Computed values

At the PET-OMat-S (machine-learned potential) level, Pt5Au (Cmmm, no. 65) shows a cell volume of 191.4 Å³ and a number of formula units Z of 2.

According to GGA-PBEsol, Ru4Ni3PtAl8 (I4/mmm, no. 139) has a cell volume (Z = 2) of 407.3 Å³.